compound; symmetry; system; functional; remark; result
Ag3S2O7; P-1; N on O's site; r²SCAN, against HSE06's band edges; -; "dopant acceptor level above the VBM 1.65 eV; distance of the deepest charge transition level from the closer band edge 1.65 eV"
Sn₇Te₁₀; R3̄m; -; HSE06; -; computed band-gap energy 0.00 eV
MnO₄Pd; -; point defect F_{O} (next to 2 Mn and 1 Pd) in a sheet, 1 in 24; r²SCAN; not the ground state; conduction band minimum below the vacuum level 6.54 eV
AlCScZr₂; P4/mmm; -; r²SCAN; -; "imaginary part of the dielectric constant due to interband transitions at 0.5 eV 1.8; imaginary part of the dielectric constant due to interband transitions at 0.75 eV 4.2; imaginary part of the dielectric constant due to interband transitions at 1 eV 6.7; imaginary part of the dielectric constant due to interband transitions at 1.25 eV 9.3; imaginary part of the dielectric constant due to interband transitions at 1.5 eV 11; imaginary part of the dielectric constant due to interband transitions at 2 eV 20"
AgAuTe₂; P4/mmm; -; r²SCAN; -; "bare Drude plasma energy 7.56 eV; lowest unscreened intraband plasma energy over electric-field directions 7.50 eV; lowest-energy plasmon 6.99 eV; plasmonic figure of merit −ε′/ε″ at 633 nm 0.89; solar absorptivity of the opaque material 27 %; VLT (10 nm film) 43 %"
Na₄P₃; Cmcm; -; r²SCAN; -; phosphorus 3p density of states at the Fermi energy per eV per phosphorus atom 0.28
Ag₂Na₂S₄Ti; I4̄2m; -; HSE06; -; "computed minimum direct energy gap 2.84 eV; computed electronic band gap Eg with SOC included 2.71 eV"
CCo₂GaMn; P4/mmm; -; r²SCAN; -; electronic DOS at the Fermi energy 0.41 per eV per atom
Mg₂O₈Ti₃; P6₃mc; point defect V_{O}, site 6c at 0.16 0.84 0.27; DD-RSH-CAM; further charges may be stable; "trap level Et − Ev (2+/+) 4.45 eV; trap depth Ec − Et (2+/+) 1.31 eV"
Ga₅Y; Cmmm; -; r²SCAN; -; heat of formation -0.27 eV/atom
TiTaW3; Cm; -; r²SCAN; -; "density of states at the Fermi level with spin-orbit coupling 0.74 per eV per atom; spin-orbit-corrected cohesive energy E_coh 7.04 eV/atom"
cesium hexaiodostannate(IV) double perovskite; -; carriers: holes; HSE06; -; smallest HSE06-calculated vertical energy distance from the hole band to the next band near the VB edge 0.00 eV
BaCu(SeO3)2; C2/c; -; r²SCAN; -; "linear pressure coefficient of Eg 3.4 meV/GPa; computed slope of Eg versus the natural logarithm of volume -0.12 eV; computed volume deformation potential of the minimum direct band gap -0.01 eV; volume dependence of the magnetic moment, ∂ln m/∂ln V -0.03; bulk modulus −V(∂P/∂V) 35.9 GPa"
BaP10; Cmc21; S on P's site, site 4a at 0 0.19 0.58, in the growth that favours it most; r²SCAN with HSE06 band edges; further charges may be stable; ΔHf (EF = E_VBM + Eg/2) 0.82 eV
CoRhZnZr; F4̄3m; -; r²SCAN; -; bulk modulus 157 GPa
NiW; Pmma; -; optB88-vdW; without LO-TO splitting; highest Γ-point phonon frequency 240 cm^-1
AgCu₃Sr₄; Pmm2; -0.5% uniaxial strain along [100]; CHGNet 0.3.0 (machine-learned potential); -; "strain-induced change in total energy 0.050 meV atom⁻¹; σ (uniaxial, tension positive) -0.106 GPa"
Ni(001)/NaF(001) interface; -; -; r²SCAN+rVV10; this method failed a lab check: a work of adhesion's change between two substrates; "work of separation (WoS) 0.460 J m⁻²; work of adhesion Wad (at most 2γ_metal) 0.456 J m⁻²; contact angle 148 °"
F₅Mn₂NiO₂; P1̄; -; r²SCAN; -; maximum site-projected spin moment 3.780 μ_B
Hf₀.₈La₀.₂O₁.₉/Si; -; -; r²SCAN with hybrid band edges; "a learned potential made the glass; this method failed its lab check"; "ΔEc (insulator relative to the semiconductor) 1.648 eV; ΔEv (semiconductor relative to the insulator) 3.462 eV"
BaO₁₃S₄; C2/c; -; r²SCAN shifted to the HSE06 gap; -; "direct optical absorption onset E_onset at 1 μm⁻¹ 7.68 eV; computed excess of the optical onset over the energy gap 0.64 eV; direct optical absorption onset E_onset at 10 μm⁻¹ 8.30 eV; direct absorption coefficient at 589 nm 0.00 per μm; maximum theoretical PV efficiency for a 0.5-micrometer-thick absorber (direct absorption only) 0.0 %"
a-Si₀.₆₃B₀.₂₅Zn₀.₁₂O₁.₇₅; -; -; r²SCAN+rVV10; "a learned potential made the glass; the cells have voids; this method failed its lab check; its conductivities tend to be low"; harmonic (Allen-Feldman) thermal conductivity at 600 K 0.910 W m⁻¹ K⁻¹
a-Si–O (33.3 at.% Si and 66.7 at.% O); -; -; r²SCAN+rVV10; a learned potential made the glass; "electronic contribution to the dielectric constant 2.16; static dielectric constant (electronic + ionic) 3.87"
KCuTe; P63/mmc; at 300 K; r²SCAN+rVV10; -; "median free path of the heat carriers 24 nm; median speed of heat-carrying phonons 2.2 km s⁻¹; median lifetime of the phonons responsible for heat conduction 9.9 ps"